We ran HSE06 on CoCd2PbF8 in P2/m and found that its theoretical min. direct gap is 4.64 eV and its theoretical fundamental gap including spin–orbit effects is 4.47 eV.

When BaHSI in P6_3mc is calculated with HSE06, the theoretical E_g^dir is 5.025 eV.

We ran r²SCAN+U on UMn2Sr3O9 in P-3m1 and found that its magnetic moment on the manganese atom is 3.47 μB and its magnetic moment on the uranium atom is 0.17 μB.

When RbLa2NbO6 in C2/m is calculated with r2SCAN, the atomic volume is 16.2 A^3/atom.

We ran r²SCAN with HSE06 band edges on Gd on a Cd2SeTe(110) substrate (remark: this method failed a lab check: a barrier's change between two contacts on one III–V crystal; this method failed a lab check: a barrier's change between two nitrides or other such compounds on Si or Ge; 4f levels left out) and found that its n-type Schottky barrier height is -0.342 eV and its p-type Schottky barrier height is 1.44 eV.

When Ni2B on a Ge(100) substrate is calculated with r²SCAN with HSE06 band edges (remark: this method failed its lab check), the n-type Schottky barrier height is 0.55 eV and the p-type Schottky barrier height is 0.11 eV.

When C14H6K2O18Tb2 in P-1 is calculated with r²SCAN+rVV10, the shear modulus is 15.9 GPa, the elastic modulus is 41.7 GPa, the Poisson's ratio σ is 0.31, the volumetric mass density is 2.97 g/cm^3, the bulk modulus under hydrostatic loading is 34.1 GPa and the universal anisotropy index (5G_V/G_R + K_V/K_R − 6) is 3.2.

When ZrO2 (zirconia) in P4_2/nmc (strained +0.75% in shear between [001] and [110]) is calculated with HSE06+BSE, the refractive index at 589 nm including excitonic effects is 2.352. When ZrO2 (tetragonal, P42/nmc) is measured, the refractive index is 2.05 (film, visible region, approximate).

When LiFeSn2O6 in R3 (spins up-up-down) is calculated with HSE06, the theoretical E_gap is 3.60 eV.

When BaPdPO6 in P312 is calculated with PBEsol, the density of electronic states g(E) within roughly 0.2 eV on either side of the Fermi level is 0.566 states/eV per atom, the modulus of rigidity (Hill average) is 46.52 GPa, the VRH-averaged elastic modulus E is 123.0 GPa, the C11 is 224.2 GPa, the C12 is 108.3 GPa and the C13 is 63.90 GPa.

We ran r²SCAN+rVV10 on a-In18.1Zn15.1Ga9.9O57 (remark: a learned potential made the glass) and found that its clamped-ion relative permittivity is 4.31 and its static dielectric constant ε_0 is 14.8.

When Va_S in Tl3BS3 in P2_1/m (Wyckoff 4f, x = 0.25, y = 0.59, z = 0.18) is calculated with r²SCAN with HSE06 band edges (remark: further charges may be stable), the ZPL energy for hole capture by the 0 charge state is 1.37 eV, the Franck-Condon shift d_FC for capture of a hole by a center of charge 0 is 0.85 eV, the PL peak position for radiative hole capture by the 0 charge state is 0.52 eV and the PL band width W(300 K) for hole capture by the 0 state is 0.52 eV.

When NiLa3GeS7 in P1 is calculated with r2SCAN, the per-atom electron population of the occupied La(5d) states is 1.7, the per-atom electron population of the occupied La(4f) states is 0.2, the occupied La 4f band centre relative to the VBM is -2.25 eV, the per-atom electron population of the occupied Ni(3d) states is 8.7, the occupied Ni 3d band centre relative to the VBM is -1.80 eV and the per-atom electron population of the occupied Ge(4s) states is 1.1.

When Mn4SnH2Si4B2O18 in P-1 is calculated with r²SCAN+U and HSE06, the high-frequency dielectric constant is 2.88, the ionic contribution to the dielectric constant is 4.69, the refractive index (RI) is 1.70, the optical anisotropy Δn is 0.016, the reflectance in the transparent region below the gap is 0.067 and the electronic polarizability is 31.3 Å³ per formula unit.

When Sc4C2SSe in P-6m2 is calculated with PBEsol, the lowest zone-centre optic mode frequency (negative when imaginary) is 110.8 cm⁻¹.

We ran evGW0 from r²SCAN on Ca3GaN3 in P63/m and found that its E_g^dir (evGW₀) is 2.32 eV.

We ran DD-RSH-CAM on Li_Cd in Cd4SeS3 in R3m (on the 3a site, fractional coordinates 0, 0, 0.75) (remark: further charges may be stable) and found that its ε(-1/+1) − E_v is 0.50 eV and its E_c − ε(-1/+1) is 1.72 eV.

When TaZrS4 in C2/m is calculated with r²SCAN+rVV10, the average Zr Bader charge is 2.08 e, the average Ta Bader charge is 2.05 e and the average S Bader charge is -1.03 e.

When Sn3As2Se3S3 in P1 is calculated with PBEsol, the volumetric mass density is 4.908 g/cm^3, the average nearest-neighbor distance ⟨d_NN⟩ is 2.485 angstrom, the a-axis lattice constant is 6.597 angstrom, the cell parameter along the b axis is 6.845 angstrom, the lattice constant c is 7.089 angstrom and the ⟨d_NN⟩ for S is 2.278 angstrom.

We ran r2SCAN on Cr2HoKO8 in P-3m1 (remark: 4f levels left out) and found that its energy above the convex hull is 0.0 meV/atom and its volumetric mass density is 3.48 g/cm^3.

We ran r²SCAN+rVV10 shifted to the HSE06 gap on C6H18Cl2N18NiO4 in P3 and found that its long-wavelength refractive index is 1.67, its high-frequency dielectric constant is 2.80, its n(589 nm) is 1.69, its long-wavelength Δn is 0.055, its double refraction for 589 nm light is 0.059 and its Abbe's number is 55.

When AuAgSr2As2 in P-6m2 is calculated with r²SCAN+rVV10, the enthalpy of formation is -0.99 eV/atom.

When Cd_Zn in Zn4CdO5 in I-4m2 (lattice site 4e (0, 0, 0.39), growth environment where the defect forms most readily) is calculated with r²SCAN with HSE06 band edges, the defect formation energy at the valence band maximum (q = 0) is 0.39 eV.

When ZrGaTlBr6 in P-31c is calculated with r²SCAN+rVV10, the energy above the convex hull is 64 meV/atom, the energy of cohesion is 3.45 eV/atom, the volumetric mass density is 4.49 g/cm^3 and the formation energy with SOC is -1.175 eV/atom.

We ran r²SCAN+rVV10 with HSE06 band edges on MgF2(100)/BeAl2O4(010), fit 2 and found that its valence band lineup (MgF2 measured from BeAl2O4) is -2.22 eV and its conduction band lineup (MgF2 measured from BeAl2O4) is -0.994 eV.

When LiSrAlF6 in P-31c (at 300 K) is calculated with r2SCAN, the median mean free path of heat-carrying phonons is 17 nm, the median v_g (heat carriers) is 3.5 km/s and the κ-weighted median phonon relaxation time is 4.6 ps.

We ran r²SCAN+rVV10 on Bi3InSe6 in R3m and found that its single-axis rms displacement u_rms (Bi, 0 K) is 0.037 angstrom, its single-axis rms displacement u_rms (In, 0 K) is 0.045 angstrom and its single-axis rms displacement u_rms (Se, 0 K) is 0.045 angstrom.

When Fr2CrS2 in Ibam is calculated with r²SCAN+rVV10 shifted to the HSE06 gap, the n_a(589 nm) is 2.12, the n (E ∥ b, λ = 589 nm) is 2.20 and the refractive index along the c axis at 589 nm is 2.24.

We ran r²SCAN+rVV10 on P63/mmc MoTe2(0001) on Pnma BaCO3(001) and found that its work of interfacial separation is 0.25 J/m², its shortest nearest-neighbor distance across the interface is 3.40 angstrom and its dipole potential step across the interface is 0.42 eV.

When C14H18N4O3 in P-1 is calculated with r²SCAN+rVV10, the atomic volume is 8.9 A^3/atom.

We ran r2SCAN on Zr2GeC MAX phase and found that its magnitude of the Ge quadrupole coupling constant is 103 MHz, its frequency of the uppermost Ge NQR line is 17.2 MHz, its V_zz(C) is 0.10 ×10²¹ V/m² and its EFG asymmetry parameter η at the C site is 0.00.

When CsRb2Sb2Br9 in P-3m1 is calculated with r²SCAN+rVV10 shifted to the HSE06 gap, the theoretical absorption edge offset above E_g is 0.05 eV, the direct optical absorption onset E_onset at 10 μm⁻¹ is 2.71 eV, the direct absorption coefficient at 589 nm is 0.00 per μm and the η_max of an ideal 0.5 μm thick solar cell (direct transitions only) is 14.3 %.